1. AsBrPbSr (space group Pmm2): PBEsol+D3(BJ) volume of the unit cell (4 atoms) 161.0 Å³
2. Au$_4$Br$_3$FSe$_4$ (space group P1): GGA-PBEsol cell volume (Z = 1) 329.6 Å³
3. Cl$_2$Si$_4$Th$_3$ (space group P$\bar{3}$m1): r2SCAN+rVV10 unit-cell volume (9 atoms) 208.4 Å³
4. MoNTa (space group I$\bar{4}$m2): r²SCAN cell volume V 151.0 Å³, number of formula units Z 4
5. tantalum(V) nitride (Ta$_3$N$_5$) (space group Cmcm): HSE03+SOC volume of the unit cell 407.0 Å³, number of atoms in the cell 32
6. Cu$_2$NiZn$_3$ (space group P$\bar{3}$m1): r2SCAN+rVV10 unit cell volume 143.9 Å³, number of formula units Z 2, volume per atom 11.99 Å³
7. CdPbYb$_2$ (space group Fm$\bar{3}$m): r²SCAN volume of the conventional unit cell (16 atoms) 437.0 Å³
8. Ra2AuTl (space group Amm2): r²SCAN unit cell volume (Z = 2) 322.1 Å³
9. Cs3RbPb4 (space group Cc): r²SCAN conventional cell volume 1601 Å³, number of atoms in the cell 32, volume per atom 50.04 Å³
10. LuCuS2 (space group P3m1): GGA-PBEsol unit cell volume 75.11 Å³, number of formula units Z 1
11. In3GaN2SbAs (space group Cm): GGA-PBEsol unit-cell volume 332.8 Å³, number of formula units Z 2
12. Al$_2$O$_{13}$V$_4$ (space group C2/m): HSE cell volume (Z = 4) 874.8 Å³, volume per atom 11.51 Å³